First-principles data

Calculations on NbV2Mn3 (P4/mmm) with DFT-r2SCAN yield a mean Bader charge (Nb) of 0.35 e, a mean Bader charge (V) of 0.56 e and a mean Bader charge (Mn) of -0.49 e. With DFT-r2SCAN, we obtain for trigonal Mo4Ta5 (No. 164) a mean Bader charge (Ta) of 0.45 e and a mean Bader charge (Mo) of -0.57 e. Calculations on orthorhombic MgPbF4 (No. 36) with DFT-r2SCAN yield a mean Bader charge (Pb) of 1.64 e, a mean Bader charge (Mg) of 1.79 e and a mean Bader charge (F) of -0.86 e. With DFT-r2SCAN, we obtain for monoclinic AlGa2LaS6 (No. 15) a mean Bader charge (La) of 1.99 e, a mean Bader charge (Ga) of 1.36 e, a mean Bader charge (Al) of 2.35 e and a mean Bader charge (S) of -1.18 e. Calculations on orthorhombic ZnSrOSe (No. 19) with DFT-r2SCAN yield a mean Bader charge (Sr) of 1.56 e, a mean Bader charge (Zn) of 1.01 e, a mean Bader charge (O) of -1.38 e and a mean Bader charge (Se) of -1.19 e. Calculations on tetragonal Ga8CoSc2 (No. 123) with DFT-r2SCAN yield a mean Bader charge (Sc) of 1.41 e, a mean Bader charge (Co) of -0.59 e and a mean Bader charge (Ga) of -0.28 e. Calculations on triclinic C16H28Mg3N2O24 (No. 2) with r2SCAN+rVV10 yield a mean Bader charge (N) of -1.40 e, a mean Bader charge (H) of 0.57 e, a mean Bader charge (Mg) of 1.78 e, a mean Bader charge (C) of 0.80 e and a mean Bader charge (O) of -1.30 e. Calculations on W2Ni21B6 (Fm-3m) with DFT-r2SCAN yield a mean Bader charge (W) of 0.91 e, a mean Bader charge (Ni) of -0.01 e and a mean Bader charge (B) of -0.27 e. Calculations on orthorhombic Au3Sr (No. 47) with DFT-r2SCAN yield a mean Bader charge (Sr) of 1.48 e and a mean Bader charge (Au) of -0.49 e. With DFT-r2SCAN, we obtain for orthorhombic MnY2C2 (No. 62) a mean Bader charge (Y) of 1.65 e, a mean Bader charge (Mn) of 0.31 e and a mean Bader charge (C) of -1.80 e. With r2SCAN+rVV10, we obtain for trigonal AcSrRbCl6 (No. 163) a mean Bader charge (Rb) of 0.88 e, a mean Bader charge (Sr) of 1.63 e, a mean Bader charge (Ac) of 2.27 e and a mean Bader charge (Cl) of -0.80 e. Calculations on Dy2FeGa8 (P4/mmm) with DFT-r2SCAN yield a mean Bader charge (Dy) of 1.35 e, a mean Bader charge (Fe) of -0.23 e and a mean Bader charge (Ga) of -0.31 e. With r2SCAN+rVV10, we obtain for triclinic C5H9CuNO5 (No. 2) a mean Bader charge (N) of -1.30 e, a mean Bader charge (H) of 0.07 e, a mean Bader charge (Cu) of 1.21 e, a mean Bader charge (C) of 1.10 e and a mean Bader charge (O) of -1.22 e. With r2SCAN+U, we obtain for monoclinic VCoO4 (No. 12) a mean Bader charge (Co) of 1.59 e, a mean Bader charge (V) of 2.34 e and a mean Bader charge (O) of -0.98 e. With DFT-r2SCAN, we obtain for rhombohedral InAu4Mg2La (No. 166) a mean Bader charge (La) of 1.70 e, a mean Bader charge (Mg) of 1.58 e, a mean Bader charge (Au) of -1.35 e and a mean Bader charge (In) of 0.54 e. Calculations on tetragonal Al4Ag8La (No. 139) with DFT-r2SCAN yield a mean Bader charge (La) of 1.55 e, a mean Bader charge (Ag) of -0.61 e and a mean Bader charge (Al) of 0.83 e. Calculations on Rb3NaPa3Se8 (R-3m) with r2SCAN+rVV10 yield a mean Bader charge (Rb) of 0.81 e, a mean Bader charge (Na) of 0.85 e, a mean Bader charge (Pa) of 2.11 e and a mean Bader charge (Se) of -1.20 e. Calculations on tetragonal cadmium indium selenide (No. 121) with r2SCAN+rVV10 yield a mean Bader charge (Cd) of 0.77 e, a mean Bader charge (In) of 1.12 e and a mean Bader charge (Se) of -0.75 e. Calculations on monoclinic Al2RaCl8 (No. 13) with r2SCAN+rVV10 yield a mean Bader charge (Ra) of 1.68 e, a mean Bader charge (Al) of 2.46 e and a mean Bader charge (Cl) of -0.83 e. Calculations on NiRhCuGe (F-43m) with DFT-r2SCAN yield a mean Bader charge (Ni) of 0.02 e, a mean Bader charge (Rh) of -0.51 e, a mean Bader charge (Cu) of 0.19 e and a mean Bader charge (Ge) of 0.31 e. With r2SCAN+U, we obtain for orthorhombic CrBaRbF6 (No. 74) a mean Bader charge (Rb) of 0.93 e, a mean Bader charge (Ba) of 1.72 e, a mean Bader charge (Cr) of 2.05 e and a mean Bader charge (F) of -0.78 e. With DFT-r2SCAN, we obtain for hexagonal Ru3Y2Si (No. 194) a mean Bader charge (Y) of 1.56 e, a mean Bader charge (Ru) of -0.96 e and a mean Bader charge (Si) of -0.25 e. With DFT-r2SCAN, we obtain for orthorhombic RhY2B10 (No. 55) a mean Bader charge (Y) of 1.95 e, a mean Bader charge (Rh) of -0.47 e and a mean Bader charge (B) of -0.34 e. Calculations on tetragonal SnMgLa2C (No. 123) with DFT-r2SCAN yield a mean Bader charge (La) of 1.46 e, a mean Bader charge (Mg) of 1.48 e, a mean Bader charge (Sn) of -2.01 e and a mean Bader charge (C) of -2.39 e.